tetragonal LaPdTe (P4/nmm, tetragonal) was studied in PBE, where its net moment per formula unit equals 0.00 μB.